We ran r2SCAN+rVV10 and r2SCAN on orthorhombic GeHfTe4 (Cmc2_1, orthorhombic) (remark: signs depend on the cell's orientation) and found that its piezoelectric constant e15 is 0.12 C/m², its piezoelectric constant e24 is 0.27 C/m², its piezoelectric constant e31 is -0.09 C/m², its piezoelectric constant e32 is 0.25 C/m² and its piezoelectric constant e33 is 0.23 C/m². When RbGa3 (I-4m2) is calculated with r²SCAN (remark: signs depend on the cell's orientation), the piezoelectric constant e15 is 0.14 C/m² and the piezoelectric constant e31 is -0.02 C/m². When tetragonal Ag2MgS4Si (I-4, tetragonal) is calculated with r²SCAN (remark: signs depend on the cell's orientation), the piezoelectric constant e14 is 0.39 C/m², the piezoelectric constant e15 is -0.08 C/m², the piezoelectric constant e31 is -0.07 C/m² and the piezoelectric constant e36 is 0.19 C/m². We ran r2SCAN+U+rVV10 and HSE06 on monoclinic H7N2O5PV (P2_1, monoclinic) (remark: signs depend on the cell's orientation) and found that its piezoelectric constant e34 is 0.10 C/m² and its piezoelectric constant e36 is -0.02 C/m². We ran r2SCAN+rVV10 and r2SCAN on BaTeS3 (Pna21) (remark: signs depend on the cell's orientation) and found that its piezoelectric constant e15 is -0.25 C/m², its piezoelectric constant e24 is -0.21 C/m², its piezoelectric constant e31 is -0.06 C/m², its piezoelectric constant e32 is -0.09 C/m² and its piezoelectric constant e33 is -0.26 C/m². When orthorhombic barium calcium zinc arsenide (BaCaZnAs2) (Cmc2_1, orthorhombic) is calculated with r2SCAN+rVV10 and r2SCAN (remark: signs depend on the cell's orientation), the piezoelectric constant e15 is 0.18 C/m², the piezoelectric constant e24 is 0.34 C/m², the piezoelectric constant e31 is 0.24 C/m², the piezoelectric constant e32 is 0.68 C/m² and the piezoelectric constant e33 is -1.02 C/m². We ran r2SCAN+rVV10 and r2SCAN on hexagonal SeTeW (P-6m2, hexagonal) (remark: signs depend on the cell's orientation) and found that its piezoelectric constant e22 is 0.05 C/m². When monoclinic magnesium cadmium telluride (MgCdTe2) (Cm, monoclinic) is calculated with r2SCAN+rVV10 and r2SCAN (remark: signs depend on the cell's orientation), the piezoelectric constant e11 is -0.12 C/m², the piezoelectric constant e12 is 0.06 C/m², the piezoelectric constant e13 is 0.07 C/m², the piezoelectric constant e15 is -0.05 C/m², the piezoelectric constant e24 is 0.11 C/m² and the piezoelectric constant e26 is 0.05 C/m². We ran r²SCAN on tetragonal Ag2HgS4Si (I-42m, tetragonal) (remark: signs depend on the cell's orientation) and found that its piezoelectric constant e14 is -0.42 C/m² and its piezoelectric constant e36 is -0.12 C/m². When hexagonal zinc oxide (P6_3mc, hexagonal) is calculated with r²SCAN (remark: signs depend on the cell's orientation), the piezoelectric constant e15 is -0.50 C/m², the piezoelectric constant e31 is -0.54 C/m² and the piezoelectric constant e33 is 1.08 C/m². When CaIn2SnO6 (R3) is calculated with r²SCAN (remark: signs depend on the cell's orientation), the piezoelectric constant e11 is -0.26 C/m², the piezoelectric constant e14 is 0.06 C/m², the piezoelectric constant e15 is 0.09 C/m², the piezoelectric constant e22 is 0.05 C/m², the piezoelectric constant e31 is 0.04 C/m² and the piezoelectric constant e33 is 0.01 C/m². We ran r²SCAN on defect chalcopyrite Al2HgSe4 (I-4, tetragonal) (remark: signs depend on the cell's orientation) and found that its piezoelectric constant e14 is 0.26 C/m², its piezoelectric constant e15 is -0.15 C/m², its piezoelectric constant e31 is -0.07 C/m² and its piezoelectric constant e36 is 0.17 C/m². We ran r²SCAN on Sr2ZnSnS5 (Cmc21) (remark: signs depend on the cell's orientation) and found that its piezoelectric constant e15 is 0.19 C/m², its piezoelectric constant e24 is -0.08 C/m², its piezoelectric constant e31 is 0.19 C/m², its piezoelectric constant e32 is 0.42 C/m² and its piezoelectric constant e33 is 0.72 C/m². When triclinic barium dysprosium iron oxide (BaDyFe4O7) (P1, triclinic) is calculated with r2SCAN+U and HSE06 (remark: signs depend on the cell's orientation), the piezoelectric constant e11 is -0.20 C/m², the piezoelectric constant e12 is 0.16 C/m², the piezoelectric constant e13 is 0.56 C/m², the piezoelectric constant e14 is -0.70 C/m², the piezoelectric constant e15 is 0.58 C/m² and the piezoelectric constant e16 is -0.01 C/m². When cubic barium strontium gold phosphide (BaSrAuP) (F-43m, cubic) is calculated with r2SCAN+rVV10 and r2SCAN (remark: signs depend on the cell's orientation), the piezoelectric constant e14 is -0.18 C/m². We ran r²SCAN on low-temperature argyrodite ILi6PS5 (remark: signs depend on the cell's orientation) and found that its piezoelectric constant e11 is 0.24 C/m², its piezoelectric constant e12 is -0.21 C/m², its piezoelectric constant e13 is -0.07 C/m², its piezoelectric constant e15 is 0.11 C/m², its piezoelectric constant e24 is 0.18 C/m² and its piezoelectric constant e26 is -0.23 C/m².